First-principles data

Mg2Si2AsP3 [C2], Si vacancy, in the growth that favours it most by r²SCAN with HSE06 band edges (remark: further charges may be stable) => E_form at the VBM (q = -4) 10.94 eV
K3SbO4 [No. 218], -1.5% biaxial strain in the (001) plane by DFT-r2SCAN (remark: doubtful) => harmonic average of the effective mass of holes over crystal directions 5.585 m₀
MoRh2Ir [Cmcm] by DFT-r2SCAN => bare plasma frequency ωpl 5.12 eV, root-mean-square Fermi velocity 4.43 ×10⁵ m/s, bulk resistivity × electron mean free path 9.01 ×10⁻¹⁶ Ω m², smallest principal plasma frequency 4.75 eV, maximum plasma energy ħω_p 5.34 eV, ρ0λ along the best axis 7.89 ×10⁻¹⁶ Ω m²
francium thallium chloride (FrTl2Cl3) [No. 139], (100) facet, 9.4 Å film by DFT-HSE06 => theoretical lowest direct bandgap 4.403 eV
iron cobalt tin nitride (FeCo2SnN) [No. 123] by DFT-r2SCAN => n(Fe 3d) per atom summed over filled states 6.7, mean energy of the filled iron 3d states measured from the Fermi level -3.14 eV, n(Co 3d) per atom summed over filled states 7.9, mean energy of the filled cobalt 3d states measured from the Fermi level -2.11 eV, n(Sn 5s) per atom summed over filled states 1.4, mean energy of the filled tin 5s states measured from the Fermi level -9.30 eV
cadmium platinum antimonide (CdPt5Sb) [No. 123] by DFT-HSE06 => lowest zone-center optical phonon frequency (negative if imaginary) 70.67 cm-1
strontium yttrium copper telluride (SrYCuTe3) [No. 63] by HSE06 + spin-orbit coupling => ni at 600 K 2.3e+15 cm^-3, ni at 900 K 1.1e+17 cm^-3
BaPbF6 [R-3] by DFT-r2SCAN => high-frequency dielectric constant 2.58, vibrational part of the static dielectric constant 7.06, n 1.61, birefringence 0.057, electronic zero-frequency reflectivity R(0) 0.054, clamped-ion polarisability 9.94 Å³ per formula unit
MnNiCu2 [I4/mmm], Fe substituting for Mn, 1 in 9 by DFT-r2SCAN => density of electronic states g(E) within roughly 0.4 eV on either side of the Fermi level 0.423 states/eV per atom, spin polarization ratio near the Fermi energy -25.89 %, net μ_spin per cell 38.79 Bohr magnetons, largest on-site spin moment 3.829 Bohr magnetons
Ta [No. 229], Co in dilute solid solution by DFT-r2SCAN (remark: it replaces Ta) => enthalpy of solution from the pure element 0.15 eV, E_sol at the solubility limit 0.68 eV, volume change -7.3 Å³ per solute atom, solute magnetic moment 1.4 Bohr magnetons
CaAgSbTe3 [No. 11], antisite Sb on the Ca sublattice by r²SCAN+rVV10 with HSE06 band edges => number of unpaired electrons (q = +1) 0.00, number of unpaired electrons (q = 0) 1, number of unpaired electrons (q = -1) 0.00
Ni-Pd compound NiPd2 [No. 62], double counting: fixed, bands: pbesol, kelvin: 300 by PBEsol+DMFT at 300 K with a fixed double counting, paramagnetic => gap in the paramagnetic DMFT spectral function 0.0 eV, effective mass enhancement from dynamical mean-field theory 2.26, DMFT Sommerfeld coefficient per mole of formula units 51.6 mJ/(mol K²), largest long-time local moment (z component, paramagnetic DMFT) 0.50 Bohr magnetons, largest instantaneous local magnetic moment along one axis from DMFT 1.08 Bohr magnetons
SeOF2 [No. 11], at 1 GPa by sX-LDA => theoretical lowest direct bandgap 5.405 eV
cubic barium zirconate (100)/titanium dioxide (100) [P42/mnm] interface by r²SCAN+rVV10 => separation work 1.21 J m-2, shortest distance across the interface 1.76 Å, interfacial dipole shift -1.55 eV
HfSiO4 glass, Ca on the Hf site by DFT-HSE06 (remark: this method failed its lab check; a learned potential made the glass) => std. dev. of the 0/-1 charge transition level (above VBM, over sites) 0.29 eV, std. dev. of the -1/-2 charge transition level (above VBM, over sites) 0.41 eV, std. dev. of the 0/-2 charge transition level (above VBM, over sites) 0.33 eV
C13H10N4O [P-1] by r²SCAN+rVV10 => hole effective mass at 8° from the a* axis 39 m₀, hole effective mass mh* at 17° from the b* axis 47 m₀